{"compound": "Zr3Ge (zirconium germanide)", "space_group": "Pm-3m, No. 221", "method": "PET-MAD-S 1.6 (machine-learned potential)", "volume of the unit cell [Å³]": 81.25, "number of atoms in the cell": 4}